Simulation summary

Compound  Symmetry  Case  Method  Remark  Result
orthorhombic VMnIrNi  Pmmm, orthorhombic  +2% uniaxial strain along [100], other dimensions held  MACE-MPA-0 (machine-learned potential)  without LO-TO splitting  top zone-centre optical mode 245 1/cm
monoclinic Sc6SiP2Se3  C2/m, monoclinic  -  r2SCAN meta-GGA  -  number of electrons in occupied 4p states per Se atom 4.8; DOS-weighted average of E − E_F over occupied Se 4p states -4.59 eV